We ran PET-OMat-S (machine-learned potential) on a (112̄0) slab of hexagonal WMo₂CrN₄ (No. 187) (t_film = 5.6 Å) and found that its γ_surf is 2.0 J m-2. When a (101̄0) slab of hexagonal La₃PdSn₃Ge₂ (No. 189) (t_film = 19.8 Å) is calculated with r2SCAN (remark: doubtful: the reference from which the result counts may be unsound), the γ_surf is 0.6 J m-2. We ran PBEsol on a (101) slab of tetragonal Ag₃In₈Ga (No. 89) and found that its γ_surf is 0.6 J m-2. We ran r2SCAN on a (110) slab of tetragonal MnCo₃Ga₄ (No. 123) and found that its γ_surf is 1.4 J m-2. When a (213̄1) slab of rhombohedral Ba₈La₁₅RhO₃₂ (No. 166) is calculated with r2SCAN (remark: may be polar), the γ_surf is 0.9 J m-2. When a (100) slab of tetragonal BeCdGe₂As₄ (No. 82) is calculated with r2SCAN, the γ_surf is 0.6 J m-2. We ran r2SCAN on a (010) slab of triclinic Mg₁₃InTe₇Se₇ (No. 1) and found that its γ_surf is 0.5 J m-2. We ran r2SCAN on a (001) slab of orthorhombic strontium difluoride (SrF₂) (No. 62) and found that its γ_surf is 0.7 J m-2. Measurements on SrF2 (fluorite, Fm-3m) find a surface energy of 0.42 J/m² (controlled cleavage). We ran r²SCAN+rVV10 on the (10-3) surface of CuPd2F6 (P21/c) and found that its γ_surf is 0.7 J m-2. When the (110) surface of NaReF6 (Fm-3m) (8.9 Å film) is calculated with r2SCAN, the γ_surf is 0.1 J m-2. We ran r2SCAN on a (101) slab of orthorhombic Zr₂Cr₄Si₅ (No. 72) (Si termination above Zr and Si) and found that its γ_surf is 1.8 J m-2. When a (001) slab of orthorhombic CeTeCl (No. 62) (Cl termination above Ce) is calculated with r²SCAN+rVV10, the γ_surf is 0.6 J m-2. When a (110) slab of lautite (CuAsS) (No. 62) (t_film = 7.1 Å) is calculated with PBEsol, the γ_surf is 0.6 J m-2. When a (001) slab of orthorhombic KAlSb₄ (No. 62) is calculated with r²SCAN+rVV10 (remark: may be polar), the γ_surf is 0.6 J m-2. When a (202̄1) slab of trigonal V₂Cr₂GaAl (No. 156) is calculated with r2SCAN, the γ_surf is 2.2 J m-2. We ran r2SCAN on the (111) surface of LiPdGa2 (Fm-3m) and found that its γ_surf is 0.8 J m-2. When a (100) slab of monoclinic scandium oxyiodide (ScOI) (No. 12) (I termination above I and 2 Sc) is calculated with r²SCAN+rVV10, the γ_surf is 0.1 J m-2. We ran r²SCAN+U on a (201) slab of monoclinic Mn₃TiTc₂O₉ (No. 9) (remark: may be polar) and found that its γ_surf is 1.4 J m-2. When a (100) slab of monoclinic FeIn₃Ti₂O₁₀ (No. 4) (O termination above O and 2 O) is calculated with r²SCAN+U, the γ_surf is 1.1 J m-2. We ran r²SCAN+rVV10 on a (100) slab of orthorhombic CaHgPoTe (No. 47) and found that its γ_surf is 0.4 J m-2. We ran r2SCAN on a (101) slab of monoclinic barium orthothiosilicate (Ba₂SiS₄) (No. 11) and found that its γ_surf is 0.4 J m-2. We ran r²SCAN+rVV10 on a (100) slab of defect chalcopyrite mercury selenogallate and found that its γ_surf is 0.6 J m-2. When a (100) slab of orthorhombic Sr₂ZnHfS₅ (No. 36) (Sr₂ZnHfS₅ termination above Sr₂ZnHfS₅) is calculated with r2SCAN, the γ_surf is 0.8 J m-2. We ran r2SCAN on a (110) slab of orthorhombic LaPtGe₂ (No. 63) and found that its γ_surf is 1.1 J m-2.